DFT results

r2SCAN+SOC gives W4Si3Ge5 (Imm2) a conventional cell volume of 346.5 Å³ and a number of atoms in the cell of 24. HSE gives BeZn3Se2STe (Cm) a conventional cell volume of 353.0 Å³, a number of formula units Z of 2 and a volume per atom of 22.06 Å³. MACE-MPA-0 (machine-learned potential) predicts that CaPbZr2O6 (I-42m) has a volume of the conventional unit cell (20 atoms) of 282.3 Å³. vdW-DF-cx gives AlIn2N2P (Imm2) a unit-cell volume of 204.0 Å³ and a number of formula units Z of 2. r2SCAN+rVV10 gives BiAs2S4 (P1) a cell volume (Z = 2) of 345.1 Å³. r²SCAN predicts that potassium bifluoride (KHF2) (P63/mmc) has a volume of the unit cell of 135.9 Å³ and a number of formula units Z of 2. GGA-PBEsol predicts that defect chalcopyrite zinc indium selenide has a volume of the unit cell of 368.8 Å³, a number of formula units Z of 2 and a volume per atom of 26.34 Å³. BEEF-vdW gives AuGeSb (P3m1) a unit cell volume (3 atoms) of 69.80 Å³ and a volume per atom of 23.27 Å³.